First-principles data

When rutile FeF2 in P42/mnm is calculated with r2SCAN+U, the mean sound velocity (Debye average) is 3.11 km s⁻¹, the fastest elastic wave speed in any crystal direction is 6.74 km s⁻¹, the speed of the slowest acoustic mode in its slowest direction is 1.77 km s⁻¹, the acoustic impedance Z (polycrystal) is 25.5 MRayl and the minimum lattice thermal conductivity at 300 K (Cahill model) is 1.05 W m-1 K-1.

We ran r2SCAN+U on V3ScO9 in #15 and found that its mean sound velocity (Debye average) is 3.27 km s⁻¹, its fastest elastic wave speed in any crystal direction is 5.60 km s⁻¹, its speed of the slowest acoustic mode in its slowest direction is 2.41 km s⁻¹, its acoustic impedance Z (polycrystal) is 13.2 MRayl and its minimum lattice thermal conductivity at 300 K (Cahill model) is 0.85 W m-1 K-1.